Within DFT-PBEsol, trigonal Cu2ZrAs2 (space group P-3m1, #164) is found to have a minimum optical phonon frequency ω_min at the Γ point (imaginary modes negative) of 81.14 1/cm.

Mg2InN (space group R-3m) was studied in BEEF-vdW, where its average volume per atom equals 17.5 Å³/atom.

Within DFT (r2SCAN), monoclinic K2ThMo3O12 (space group C2/c, #15) is found to have a calculated band gap of 3.08 eV.

cubic Co2ZrAl (space group Fm-3m, #225) was studied in r²SCAN+DMFT at 600 K with a fixed double counting, where its spectral weight on magnetic ions normalised to the total at the poorer edge of the DMFT energy gap, assigned 0 if there is no gap or a broad band sets it equals 0.00 %.